Calculations on Ru3Ir (P-6m2) with DFT (PBEsol) yield an in-plane ρλ product of 5.032 10⁻¹⁶ Ω m² and a ρ$_0$ × λ (∥ c) of 5.653 10⁻¹⁶ Ω m².